Computed values

r2SCAN+rVV10 run on K2NiPt2Te4 [Fmmm] finished: volume of the unit cell = 1053 Å³, number of formula units Z = 4